First-principles data

Compound	Symmetry	System	Method	Cubic anharmonic force as a percentage of the harmonic force at classical thermal displacements	Γ_4ph as a percentage of Γ_total for heat-carrying phonons	Percentage of κ_lat carried by phonon coherences
Al5As2PSe3	Pmm2	at 300 K	r2SCAN	16	14	1
Zn2Si2As3P	C2, no. 5	evaluated at temperature T = 300 K	r2SCAN	17	7	0.00
BaMnGaF7	C2/c, no. 15	evaluated at temperature T = 300 K	r2SCAN+U	20	25	59
V2SiO4	Fd-3m, no. 227	evaluated at temperature T = 600 K	r2SCAN+U	21	7	4